Computed values

crystal; symmetry; method; result
NaTaS3; No. 63; r²SCAN; "cell volume V 389.2 Å³; number of formula units Z 4"
Ta5Hf4Ni; No. 123; HSE06; "cell volume V 191.2 Å³; number of atoms in the cell 10"
B2 RhY; -; rev-vdW-DF2; "cell volume V 39.47 Å³; number of atoms in the cell 2; volume per atom 19.74 Å³"
CoZn3O4; Pm; MACE-MPA-0 (machine-learned potential); "cell volume V 99.05 Å³; number of atoms in the cell 8"
wurtzite InP; -; GFN1-xTB (tight binding); cell volume V (Z = 2) 106.8 Å³
BaPbAs; No. 11; PET-MAD-S 1.6 (machine-learned potential); "cell volume V 206.8 Å³; number of formula units Z 2"
ordered Ge0.5Si0.5O2; No. 5; PBEsol; "cell volume V (24 atoms) 376.3 Å³; volume per atom 15.68 Å³"
Ti2TaSi3; No. 65; r²SCAN; "cell volume V (Z = 2) 179.0 Å³; volume per atom 14.91 Å³"